| Formula | Symmetry | Method | Result |
|---|---|---|---|
| Ba2Fe4AsP3 | #38 | r2SCAN meta-GGA | Néel temperature T_N 1020 K; mean-field transition temperature T_MF 1600 K; Θ_CW -1310 K; spin wave (SW) bandwidth W_SW 335 meV; spin-wave velocity along the fastest direction 120 km s⁻¹ |
| Rb2TaCl4F2 | #12 | r2SCAN+rVV10 | Néel temperature T_N 8.6 K; mean-field transition temperature T_MF 21 K; Θ_CW -21 K; spin wave (SW) bandwidth W_SW 11 meV; spin-wave velocity along the fastest direction 8.2 km s⁻¹ |
| Tl2OsBr4Cl2 | #12 | r2SCAN+rVV10 | Néel temperature T_N 62 K; mean-field transition temperature T_MF 83 K; Θ_CW -104 K; spin wave (SW) bandwidth W_SW 24 meV; spin-wave velocity along the fastest direction 17 km s⁻¹; smallest spin wave velocity 12 km s⁻¹ |
| Ba2Mn2OSe2F2 | #139 | r2SCAN meta-GGA | Néel temperature T_N 93 K; mean-field transition temperature T_MF 338 K; Θ_CW -631 K; spin wave (SW) bandwidth W_SW 34 meV; spin-wave velocity along the fastest direction 9.4 km s⁻¹ |